First-principles data

| Formula | Space group | Functional | Unit cell volume (Z = 4) [Å³] |
|---|---|---|---|
| CuCdGaS₃ | C222₁ | HSE06 | 504.0 |